DFT results

crystal & space group & case & functional & result & measured \\
\hline
alpha-MoO3 & - & - & r2SCAN+D4 & total magnetic moment per atom 0.00 μ_B/atom & - \\
Ge2Si3 & C2/m & (110) surface, 7.7 Å film, hydrogen-capped & RPBE & theoretical band gap 1.61 eV & - \\
NaMnAsPO7 & P1 & - & r2SCAN & total magnetic moment per atom 0.00 μ_B/atom & - \\
monoclinic Cr2NbO6 & C2/m & - & r2SCAN+U & density 5.20 g cm⁻³; E_hull (compound itself excluded from the hull) 21 meV atom⁻¹ & - \\
monoclinic Ga2InO6Sc & Cm & - & PBEsol & density 5.643 g cm⁻³; average distance from each atom to its closest neighbor 1.940 angstrom; cell parameter a 12.13 angstrom; unit-cell parameter b 3.136 angstrom; length of lattice vector c 6.360 angstrom; conventional unit cell angle β 106.0 ° & - \\
tetragonal AlGaNa & P4/nmm & - & PBEsol & density 3.117 g cm⁻³; average distance from each atom to its closest neighbor 2.803 angstrom; cell parameter a 4.063 angstrom; length of lattice vector c 7.724 angstrom; ⟨d_NN⟩ (Ga site, 4-fold coordination) 2.674 angstrom & - \\
tetragonal P2Pd2Tb & I4/mmm & - & a learned potential, quasi-harmonic to first order, on a structure that the potential relaxed and DFT didn't & MLIP-predicted CLTE at T = 300 K, averaged over the three axes 14.2 ppm/°C; Grüneisen γ (300 K, ML potential) 2.64; α_V K_T (300 K, ML potential) 6.26 MPa/K; axial thermal expansivity along a at T = 300 K using a machine-learned force field 10.1 ppm/°C; linear thermal expansion coefficient along the b axis at 300 K from a machine-learned potential 10.1 ppm/°C; axial thermal expansivity (1/c)(dc/dT) at 300 K from an ML potential 22.2 ppm/°C & - \\
AsCNb2 MAX phase & - & - & r2SCAN+rVV10 & theoretical band gap 0.00 eV & band gap 0 eV (MAX phase, a metal, no gap) \\